{"compound": "AgPH2Se2", "space_group": "C2/m", "method": "r2SCAN+rVV10", "in-plane effective electron mass m*e,∥ [mₑ]": 0.44, "electron DOS mass mde [mₑ]": 0.81, "effective density of states in the conduction band at 300 K [per cm³]": 1.8e+19, "ΔE to next CB [eV]": 0.76, "mh [mₑ]": 0.87, "in-plane hole mass [mₑ]": 0.71}
{"compound": "ZnCo2Se4", "space_group": "Fd-3m", "method": "r2SCAN shifted to the HSE06 gap", "n∞": 3.41, "electronic part of the relative permittivity (εel)": 11.6, "index of refraction n for 589 nm light": 4.65, "lowest photon energy with direct absorption coefficient α_dir ≥ 1 μm⁻¹ [eV]": 1.98, "calculated absorption onset energy minus bandgap [eV]": 0.90, "lowest photon energy with direct absorption coefficient α_dir ≥ 10 μm⁻¹ [eV]": 2.11}
{"compound": "Gd(TeO3)F", "space_group": "P21/m", "method": "DFT (r2SCAN)", "E_above_hull [meV per atom]": 37, "cohesive energy (E_coh) [eV atom⁻¹]": 5.22, "mass density [g/cm3]": 5.31, "formation energy E_f calculated with spin–orbit coupling (SOC) [eV atom⁻¹]": -2.593}
{"compound": "MgGeSb2O8", "space_group": "C2/m", "method": "DFT-PBEsol", "θD from the mean sound velocity [K]": 356.7}
{"compound": "MgIrPdZn", "space_group": "F-43m", "method": "DFT (r2SCAN)", "V/N [A^3/atom]": 14}
{"compound": "BaSrZnP2", "space_group": "Cmc21", "system": "absolute temperature 300 K", "method": "r2SCAN+rVV10", "median mean free path of heat carriers [nm]": 20, "median vg of heat-carrying phonons [km/s]": 2.2, "median relaxation time of heat-carrying phonons [ps]": 8.9}
{"compound": "Y2TeSe2", "space_group": "Immm", "system": "Te on the Se site", "method": "r2SCAN+rVV10 with HSE06 band edges", "ε(+/0) − Ev [eV]": 0.10, "Ec − ε(+/0) [eV]": 2.04}
{"compound": "Ta4Ir", "space_group": "I4/m", "method": "DFT (r2SCAN)", "avg. Bader vol. (Ta) [Å³]": 16.0, "avg. Bader vol. (Ir) [Å³]": 21.6}
{"compound": "Pt5AgP2", "space_group": "Immm", "method": "DFT (r2SCAN)", "ωp [eV]": 3.67, "rms Fermi velocity ⟨v_F²⟩^(1/2) [×10⁵ m/s]": 4.16, "product of resistivity and mean free path [×10⁻¹⁶ Ω m²]": 17.2, "ωp,min [eV]": 3.44, "Drude plasma energy (maximum over directions) [eV]": 3.89, "resistivity × MFP along the best axis [×10⁻¹⁶ Ω m²]": 15.6}
{"compound": "C14H11Cl2N", "space_group": "P21", "method": "r2SCAN+rVV10", "hole effective mass along the b axis [mₑ]": 1.7}
{"compound": "RbNiIrCl6", "space_group": "P312", "method": "r2SCAN+U+rVV10", "E_above_hull [meV per atom]": 34, "mass density [g/cm3]": 3.79, "formation energy E_f calculated with spin–orbit coupling (SOC) [eV atom⁻¹]": -1.146}
{"compound": "La3SbPN", "space_group": "P21/m", "method": "r2SCAN+rVV10", "Vzz at the N nucleus [×10²¹ V/m²]": -1.34, "electric field gradient asymmetry η at the nitrogen nucleus": 0.20, "modulus of the nitrogen nuclear quadrupole coupling e²Qq/h [MHz]": 0.661, "highest-frequency N NQR line [MHz]": 0.529}
{"compound": "Co(SO4)2", "space_group": "C2/m", "method": "r2SCAN+U+rVV10", "B0 [GPa]": 23}
{"compound": "indium-gallium-zinc-oxygen glass (14.3 at.% In, 14.3 at.% Ga, 14.3 at.% Zn and 57.1 at.% O)", "system": "N interstitial (Nᵢ)", "method": "hybrid DFT (HSE06)", "remark": "this method missed its lab check; a learned potential made the glass; only 2 of 6 sites gave a value", "1σ site-to-site variation in the vertical trap level above EV, charge state change -2 to -3 [eV]": 0.31}
{"compound": "wolframite-type scandium tantalate", "system": "(011) slab, terminated by O over Sc, from the bulk band edges", "method": "DFT (r2SCAN)", "surface electron affinity (EA) [eV]": 1.8}
{"compound": "Co5Ni4Ir", "space_group": "P1", "method": "DFT (r2SCAN)", "modulus of elasticity in shear [GPa]": 93.0, "modulus of elasticity in tension [GPa]": 246, "Poisson's ratio": 0.32, "mass density [g/cm3]": 10.8, "bulk modulus [GPa]": 230, "universal anisotropic index": 0.38}
{"compound": "C10H12CuN4O4", "space_group": "P21/c", "method": "r2SCAN+rVV10", "dE_g/dP [meV/GPa]": 4.9, "calculated change in band gap per unit volumetric strain [eV]": -0.08, "calculated dE_g^dir/d ln V [eV]": -0.08, "bulk modulus [GPa]": 16.2}
{"compound": "VBr3", "space_group": "R-3", "method": "r2SCAN+rVV10", "energy cost of exfoliation per unit area (ΔE_exf) [meV/Å^2]": 13.3}
{"compound": "Nd2CoPtO6", "space_group": "P21/c", "system": "absolute temperature 300 K", "method": "r2SCAN+U", "median mean free path of heat carriers [nm]": 42, "median vg of heat-carrying phonons [km/s]": 2.6, "median relaxation time of heat-carrying phonons [ps]": 16}
{"compound": "Sr2Au3In6", "space_group": "P-62m", "method": "DFT (r2SCAN)", "avg. Bader vol. (Sr) [Å³]": 20.6, "avg. Bader vol. (Au) [Å³]": 31.2, "avg. Bader vol. (In) [Å³]": 25.2}
{"compound": "Zn2MoO4(TeO3)", "space_group": "P21", "system": "Co at the Zn position, position 2a, x/a = 0.02, y/b = 0, z/c = 0.26", "method": "r2SCAN with HSE06 band edges", "number of unpaired spins in charge state 0": 3, "number of unpaired spins in charge state -1": 2}
{"compound": "zinc-blende magnesium selenide", "space_group": "F-43m", "system": "Cu at the Mg position", "method": "r2SCAN+rVV10 with HSE06 band edges", "emission bandwidth at 300 K for electron capture by a center of charge 0 [eV]": 0.31}
{"compound": "ordered Mg0.5Hg0.5S", "space_group": "P3m1", "system": "[1-100] axis strained uniaxially by +0.75%", "method": "DFT-PBEsol", "V/N [A^3/atom]": 24}
{"compound": "Sc(HCO2)3 (scandium formate)", "space_group": "R-3c", "method": "r2SCAN+rVV10", "E_above_hull [meV per atom]": 123, "cohesive energy (E_coh) [eV atom⁻¹]": 5.46, "mass density [g/cm3]": 2.14}
{"compound": "NaPuVBr6", "space_group": "P-31c", "method": "r2SCAN+U+rVV10", "V–Br nearest-neighbor distance [angstrom]": 2.66, "Pu–Br nearest-neighbor distance [angstrom]": 2.87, "Na–Br nearest-neighbor distance [angstrom]": 2.95}
{"compound": "LaYNi4Ga2", "space_group": "P-6m2", "method": "DFT (r2SCAN)", "modulus of elasticity in shear [GPa]": 36.5, "modulus of elasticity in tension [GPa]": 97.0, "Poisson's ratio": 0.33, "mass density [g/cm3]": 7.23, "bulk modulus [GPa]": 90.3, "universal anisotropic index": 1.0}
{"compound": "amorphous In40O60", "system": "native O interstitial, mean across sites", "method": "hybrid DFT (HSE06)", "remark": "this method failed its lab check; a learned potential made the glass", "ε(+/0) − Ev [eV]": 0.81, "Ec − ε(+/0) [eV]": 1.31, "ε(-/2-) − Ev [eV]": 1.50, "Ec − ε(-/2-) [eV]": 0.62, "ε(0/2-) − Ev [eV]": 2.05, "Ec − ε(0/2-) [eV]": 0.07}
{"compound": "SrCa2Se3", "space_group": "P-3m1", "system": "Se vacancy, site 1b at 0 0 0.5", "method": "r2SCAN+rVV10 with HSE06 band edges", "remark": "further charges may be stable", "emission bandwidth at 300 K for electron capture by a center of charge +2 [eV]": 0.39}
{"compound": "La7HgBr12", "space_group": "R-3", "method": "r2SCAN+rVV10 shifted to the HSE06 gap", "direct absorption coefficient at 589 nm [per μm]": 11, "photovoltaic efficiency limit of a 0.5 μm film from direct optical transitions [%]": 0.5}
{"compound": "SrNi(CO3)2", "space_group": "R-3", "method": "hybrid DFT (HSE06)", "maximum absolute site-projected moment within Ni spheres [μ_B]": 1.75}
{"compound": "RbKBe2Cl6", "space_group": "C2/c", "method": "r2SCAN+rVV10", "electron DOS mass mde [mₑ]": 0.48, "effective density of states in the conduction band at 300 K [per cm³]": 8.3e+18, "ΔE to next CB [eV]": 0.44, "mh [mₑ]": 4.5, "mdh* [mₑ]": 7.6, "valence-band effective DOS at 300 K [per cm³]": 5.2e+20}
{"compound": "Pb7Br2F12", "space_group": "P-6", "method": "DFT (r2SCAN)", "remark": "signs depend on the cell's orientation", "d22 (SHG) [pm/V]": 0.47, "d11 (SHG) [pm/V]": 0.08}